According to DFT-r2SCAN, Co2Cu5Ni5 (C2/m, No. 12) has an electron spin polarization in an energy window around EF of -60.23 % and a largest atomic spin magnetic moment of 2.044 μB. At the HISS level, ZrTaFe2 (P4/mmm) (remark: doubtful) shows an electron spin polarization in an energy window around EF of -21.90 %.